DFT results

stannite Cu2HgGeTe4 in I-42m, temperature: 300 by HSE (remark: k-mesh untested) => lattice thermal conductivity along the most conductive direction at 300 K from the Boltzmann transport equation with HSE06 2.91 W m-1 K-1, mean phonon thermal conductivity κph at 300 K for isotopically pure material (Boltzmann transport, HSE06) 2.73 W m-1 K-1, a-axis lattice thermal conductivity at 300 K (BTE, HSE06) 2.91 W m-1 K-1, lattice thermal conductivity along the b axis at 300 K from the Boltzmann transport equation with HSE06 2.91 W m-1 K-1, lattice thermal conductivity along the c axis at 300 K (BTE, HSE06) 2.29 W m-1 K-1
triclinic GaLiMo2O8 in P-1 by HSE => lattice thermal conductivity along the most conductive direction at 300 K from the Boltzmann transport equation with HSE06 1.49 W m-1 K-1
monoclinic C6CaK6N12NaSc in P2/m by HSE => lattice thermal conductivity along the most conductive direction at 300 K from the Boltzmann transport equation with HSE06 1.46 W m-1 K-1
cubic ordered Sr0.25Ca0.75O in Pm-3m, temperature: 300 by HSE => lattice thermal conductivity along the most conductive direction at 300 K from the Boltzmann transport equation with HSE06 10.50 W m-1 K-1, mean phonon thermal conductivity κph at 300 K for isotopically pure material (Boltzmann transport, HSE06) 10.57 W m-1 K-1, Γ_4ph/Γ_total of heat-carrying modes (300 K, BTE, HSE06) 9.6 %, MFP below which phonons contribute 50% of κ_lat at 300 K (HSE06, BTE) 59.0 nm, a-axis lattice thermal conductivity at 300 K (BTE, HSE06) 10.50 W m-1 K-1, lattice thermal conductivity along the b axis at 300 K from the Boltzmann transport equation with HSE06 10.50 W m-1 K-1
ilmenite CdTiO3 in R-3 by HSE => lattice thermal conductivity along the most conductive direction at 300 K from the Boltzmann transport equation with HSE06 5.91 W m-1 K-1
Cu2ZnSiTe2S2 in Fmm2, temperature: 300 by HSE => lattice thermal conductivity along the most conductive direction at 300 K from the Boltzmann transport equation with HSE06 4.83 W m-1 K-1, mean phonon thermal conductivity κph at 300 K for isotopically pure material (Boltzmann transport, HSE06) 4.27 W m-1 K-1, Γ_4ph/Γ_total of heat-carrying modes (300 K, BTE, HSE06) 15.4 %, MFP below which phonons contribute 50% of κ_lat at 300 K (HSE06, BTE) 88.1 nm, a-axis lattice thermal conductivity at 300 K (BTE, HSE06) 4.13 W m-1 K-1, lattice thermal conductivity along the b axis at 300 K from the Boltzmann transport equation with HSE06 4.83 W m-1 K-1
CdZnAlSbTe2 in Cm, temperature: 300 by HSE => lattice thermal conductivity along the most conductive direction at 300 K from the Boltzmann transport equation with HSE06 6.96 W m-1 K-1, mean phonon thermal conductivity κph at 300 K for isotopically pure material (Boltzmann transport, HSE06) 6.55 W m-1 K-1, Γ_4ph/Γ_total of heat-carrying modes (300 K, BTE, HSE06) 14.0 %, MFP below which phonons contribute 50% of κ_lat at 300 K (HSE06, BTE) 195.0 nm, a-axis lattice thermal conductivity at 300 K (BTE, HSE06) 6.11 W m-1 K-1, lattice thermal conductivity along the b axis at 300 K from the Boltzmann transport equation with HSE06 6.96 W m-1 K-1
double perovskite Ba2O6SbSc, temperature: 300 by HSE => lattice thermal conductivity along the most conductive direction at 300 K from the Boltzmann transport equation with HSE06 8.32 W m-1 K-1, mean phonon thermal conductivity κph at 300 K for isotopically pure material (Boltzmann transport, HSE06) 8.36 W m-1 K-1, Γ_4ph/Γ_total of heat-carrying modes (300 K, BTE, HSE06) 7.8 %, MFP below which phonons contribute 50% of κ_lat at 300 K (HSE06, BTE) 51.0 nm, a-axis lattice thermal conductivity at 300 K (BTE, HSE06) 8.32 W m-1 K-1, lattice thermal conductivity along the b axis at 300 K from the Boltzmann transport equation with HSE06 8.32 W m-1 K-1
Lu2MoO6 in C2/c by HSE => lattice thermal conductivity along the most conductive direction at 300 K from the Boltzmann transport equation with HSE06 2.78 W m-1 K-1
paraguanajuatite (bismuth selenide), temperature: 300 by HSE06+D3 => lattice thermal conductivity along the most conductive direction at 300 K from the Boltzmann transport equation with HSE06 3.03 W m-1 K-1, mean phonon thermal conductivity κph at 300 K for isotopically pure material (Boltzmann transport, HSE06) 2.48 W m-1 K-1, Γ_4ph/Γ_total of heat-carrying modes (300 K, BTE, HSE06) 6.0 %, MFP below which phonons contribute 50% of κ_lat at 300 K (HSE06, BTE) 27.9 nm, a-axis lattice thermal conductivity at 300 K (BTE, HSE06) 3.03 W m-1 K-1, lattice thermal conductivity along the b axis at 300 K from the Boltzmann transport equation with HSE06 3.03 W m-1 K-1; vs experimental value: thermal conductivity = 2.5 W/(m K) (in the basal plane, 300 K)